Computed values

1. ZnPtCoZr in F-43m: MACE-MPA-0 (machine-learned potential) unit cell volume (Z = 4) 246.6 Å³
2. NiIn3 in P42/mnm: PET-OMat-S (machine-learned potential) unit cell volume (Z = 4) 348.2 Å³, volume per atom 21.76 Å³
3. CuPt2Rh in R-3m: DFT (r2SCAN) unit cell volume (hexagonal axes, 12 atoms) 169.2 Å³
4. CaNi2P2O8 in C2/c: r2SCAN+U unit cell volume 1224 Å³, number of formula units Z 8
5. NbTaAsSb in Pc: hybrid DFT (HSE06) unit cell volume 152.6 Å³, number of formula units Z 2
6. Zn6Nb2Hf in R-3m: DFT (r2SCAN) unit cell volume (hexagonal axes, Z = 3) 421.7 Å³, volume per atom 15.62 Å³
7. AlBiO3 in P3m1: r2SCAN+rVV10 unit cell volume (Z = 1) 65.40 Å³
8. Pb2GeSn in Pmm2: PET-OMAD-S (machine-learned potential) unit cell volume 138.8 Å³, number of formula units Z 1
9. ilmenite-type magnesium metastannate in R-3: vdW-DF2 unit cell volume (hexagonal axes) 363.8 Å³, number of atoms in the cell 30
10. Ba6Ge25 in P4132: r2SCANh unit cell volume 3126 Å³, number of formula units Z 4
11. Ga2SeS in P63mc: rev-vdW-DF2 unit cell volume 188.2 Å³, number of atoms in the cell 8
12. TlLi2KCl4 in I422: r2SCAN+rVV10 unit cell volume (16 atoms) 367.4 Å³, volume per atom 22.96 Å³
13. ZnMgO2 in C2/m: DFT (PBE) unit cell volume 158.2 Å³, number of formula units Z 4
14. C16H20N4O4 in P-1: r2SCAN+rVV10 unit cell volume (44 atoms) 396.9 Å³
15. GaAl2In3P3As3 in Cm: PET-OMAD-S (machine-learned potential) unit cell volume (24 atoms) 577.7 Å³
16. Cu16AsP15N32 in I-4: r2SCANh unit cell volume 1231 Å³, number of atoms in the cell 128, volume per atom 9.620 Å³
17. GaPSiS in P3m1: rev-vdW-DF2 unit cell volume (Z = 1) 84.81 Å³, volume per atom 21.20 Å³
18. Cd2CaAsSb in P3m1: r2SCANh unit cell volume 132.2 Å³, number of atoms in the cell 5, volume per atom 26.44 Å³
19. Sn3GeO8 in R-3: DFT (r2SCAN) unit cell volume (hexagonal axes) 375.0 Å³, number of atoms in the cell 36
20. cesium cyanide (CsCN) in R3m: DFT (r2SCAN) unit cell volume (hexagonal axes) 228.4 Å³, number of atoms in the cell 9
21. BiNa4Sb3Se8 in R-3m: MACE-MPA-0 (machine-learned potential) unit cell volume (hexagonal axes) 1282 Å³, number of atoms in the cell 48
22. K2Na3TlI6 in C2/m: r2SCAN+rVV10 unit cell volume 900.2 Å³, number of atoms in the cell 24
23. GaNaGe2O6 pyroxene: DFT (r2SCAN) unit cell volume (40 atoms) 456.0 Å³
24. InBP2 in R3m: PET-OMAD-S (machine-learned potential) unit cell volume (hexagonal axes, 12 atoms) 213.0 Å³
25. ScBaB12 in Fm-3m: DFT (r2SCAN) unit cell volume (Z = 4) 576.8 Å³
26. norsethite MgBaC2O6 in R-3m: DFT (PBE) unit cell volume (hexagonal axes, 30 atoms) 376.8 Å³
27. Cu2RuAl3Co2 in I4mm: PET-OMat-S (machine-learned potential) (remark: doubtful: it relaxed to a cell whose proportions differ from the given one's by over 8%) unit cell volume (Z = 2) 200.1 Å³
28. bismuth telluride (Bi2Te3) in Immm: r2SCAN+rVV10 unit cell volume (10 atoms) 358.5 Å³, volume per atom 35.85 Å³
29. Li2CaBr4 in C2/m: PET-OMat-S (machine-learned potential) unit cell volume 421.5 Å³, number of formula units Z 2, volume per atom 30.11 Å³
30. WNi2O6 in P-3: r2SCAN+U unit cell volume (36 atoms) 432.4 Å³, volume per atom 12.01 Å³
31. Cu3Lu3Sb4 in I-43d: r2SCAN+rVV10 unit cell volume (40 atoms) 830.0 Å³
32. YAgCuPb in F-43m: WC unit cell volume 322.6 Å³, number of formula units Z 4, volume per atom 20.17 Å³